First-principles data

DFT-r2SCAN predicts that Pt4SiB in No. 12 has a K0 of 241 GPa.

DFT-r2SCAN predicts that ZrPtIn in No. 190 has a Fermi-level density of states of 0.35 per eV per atom.

r2SCAN + SOC predicts that SrCuPS4 in No. 82 has a magnitude of the valence-band spin splitting of 9 meV and a CB spin splitting of 6 meV.

DFT-r2SCAN gives YGaSi in No. 74 an interband imaginary permittivity ε″ at 0.5 eV of 57, an interband imaginary permittivity ε″ at 0.75 eV of 45, an interband imaginary permittivity ε″ at 1 eV of 42, an interband imaginary permittivity ε″ at 1.25 eV of 33, an interband imaginary permittivity ε″ at 1.5 eV of 30 and an interband imaginary permittivity ε″ at 2 eV of 23.

DFT-r2SCAN gives Cs2RbZnF6 in No. 225 a mean atomic volume of 19.2 Å³/atom.

DFT-r2SCAN gives TiAuGa in No. 216 a stiffness matrix element C11 of 174 GPa, a stiffness matrix element C12 of 112 GPa and a stiffness matrix element C44 of 73.0 GPa.

r2SCAN+U predicts that AgVO3 in No. 6 has an εs of 17.0.

DFT-r2SCAN gives LuGaO3 in No. 155 (on the lattice of ScGaO3) a mean NN distance of 1.987 angstrom and an average distance from the Lu site to its 6 nearest neighbors of 2.160 angstrom.